Computed values

P-4m2 InGaP2(100) [zincblende (110)] on Pm-3m SrZrO3(100), fit 3 | r2SCAN+rVV10 with HSE06 band edges | valence-band offset (InGaP2 minus SrZrO3): 2.30 eV | conduction-band offset (InGaP2 minus SrZrO3): -0.769 eV